monoclinic ZrO2 (No. 14) by rigid-ion Morse (force field) → unit cell volume 141.6 Å³, number of atoms in the cell 12
Ag5Cu4 (No. 139) by MACE-MPA-0 (machine-learned potential) → unit cell volume (18 atoms) 278.5 Å³, volume per atom 15.47 Å³
ZrNbSi2 (No. 59) by r2SCAN → unit cell volume 131.5 Å³, number of formula units Z 2, volume per atom 16.44 Å³
In5N2Sb3 (No. 44) by PET-OMat-S (machine-learned potential) → unit cell volume 485.0 Å³, number of atoms in the cell 20
La4Sb2PS (No. 10) by r2SCAN+rVV10 → unit cell volume 243.6 Å³, number of formula units Z 1, volume per atom 30.45 Å³
chalcopyrite ZnGeP2 (I-42d) by PET-OMat-S+D3(BJ) (machine-learned potential) → unit cell volume (16 atoms) 315.6 Å³
CaMgOS (No. 160) by PET-OMat-S (machine-learned potential) → unit cell volume (hexagonal axes) 192.6 Å³, number of atoms in the cell 12
Ni10CuPd (P-6m2) by PBEsol → unit cell volume 131.3 Å³, number of formula units Z 1
Cs2ThO3 (Cmc21) by r2SCAN → unit cell volume 607.0 Å³, number of atoms in the cell 24, volume per atom 25.29 Å³
Ag4Se3 (I41/amd) by r2SCAN → unit cell volume (28 atoms) 777.6 Å³, volume per atom 27.77 Å³
HfSeS (No. 164) by optB88-vdW → unit cell volume 282.9 Å³, number of atoms in the cell 12
AlB2P3 (P3m1) by PBEsol → unit cell volume (Z = 1) 85.30 Å³
Mg3S2Te (No. 156) by PBE → unit cell volume 159.1 Å³, number of formula units Z 1, volume per atom 26.51 Å³
rock-salt PbTe (Fm-3m) by r2SCAN+rVV10 → unit cell volume 274.7 Å³, number of formula units Z 4
TaWC2 (P4/mmm) by PET-OMAD-S (machine-learned potential) → unit cell volume (4 atoms) 42.42 Å³
Ba2HfPbO6 (No. 123) by r2SCAN+SOC → unit cell volume (Z = 1) 151.1 Å³
ZrCuSiAs-type LaZnAsO (P4/nmm) by r2SCAN+rVV10 → unit cell volume 149.9 Å³, number of formula units Z 2
Mo4Co2NiPt (No. 25) by r2SCAN → unit cell volume (Z = 2) 214.3 Å³, volume per atom 13.39 Å³
ZnHfTeO6 (No. 149) by r2SCAN → unit cell volume 107.0 Å³, number of formula units Z 1
La2YAu3 (No. 65) by r2SCAN → unit cell volume 305.6 Å³, number of atoms in the cell 12, volume per atom 25.47 Å³
Rb2NbSeCl5 (No. 107) by PET-MAD-S 1.6 (machine-learned potential) → unit cell volume (18 atoms) 524.4 Å³, volume per atom 29.13 Å³
ZrSSe (No. 31) by r2SCAN+rVV10 → unit cell volume (Z = 4) 296.1 Å³, volume per atom 24.67 Å³
Zr3Ni3Zn3H2 (No. 189) by r2SCAN → unit cell volume 143.1 Å³, number of formula units Z 1, volume per atom 13.01 Å³
Ca4Mn3Zn (No. 25) by PBEsol → unit cell volume 200.2 Å³, number of formula units Z 1